DFT results

1. Ba3O5Sc2Se (No. 123), at a temperature of 300 K: r2SCAN cubic forces at classical thermal displacements percent of harmonic 14, four phonon percent of heat carrying phonons scattering 11, tunnelling percent of conductivity 6
2. GeS3Sc6 (No. 11): r2SCAN density 3.67 g/cm³, energy above competing phases 57 meV/atom, cohesive energy 5.15 eV/atom, states at Fermi level 0.68 per eV per atom
3. HfInPo (No. 129): r²SCAN+rVV10 density 9.25 g/cm³, energy above competing phases 241 meV/atom, cohesive energy 4.14 eV/atom, states at Fermi level 0.42 per eV per atom
4. ordered CuAlSe0.5S1.5 (No. 5): r2SCAN volume 19.1 Å³ per atom
5. GdAlO3 (Imma): r2SCAN net magnetic moment 0.00 μB per atom
6. CuH6O6Ra2 (No. 14): r2SCAN computed band gap 1.82 eV
7. PPd4 (No. 88): HSE06 (remark: doubtful: it includes the strain energy of another functional's geometry) formation energy -0.56 eV per atom
8. Sb2Y (No. 129): r2SCAN volume 27.8 Å³ per atom
9. B3CTi2Zr4 (No. 5): TM density of states within about 0.2 eV of the Fermi level 0.544 states/eV per atom
10. amorphous Ge36Sb26Se38: r²SCAN with HSE06's shift (remark: a learned potential made the glass) refractive index at 1550 nm 4.232
11. MoTe2 (No. 187), vacant Te site, Wyckoff site 2g, x = 0, y = 0, z = 0.4, growth conditions minimizing the defect's E_form: r²SCAN+rVV10 with HSE06 band edges formation energy with Fermi level at valence band top (charge 0) 2.50 eV, formation energy with Fermi level at valence band top (charge -1) 3.41 eV, formation energy with Fermi level at valence band top (charge -2) 4.60 eV
12. As2TiV (No. 164): r2SCAN electrons per atom (filled shells, As 4p) 3.9, band centre from the Fermi level (filled shells, As 4p) -3.43 eV